Simulation summary

4H-Ge [P63/mmc], +3.6% biaxial strain in the (11-20) plane by r²SCAN => lowest optical phonon frequency at Γ (imaginary shown as negative) 52.20 cm⁻¹
ZnAg2SiSe4 [#82] by GGA-PBEsol => lowest optical phonon frequency at Γ (imaginary shown as negative) 20.68 cm⁻¹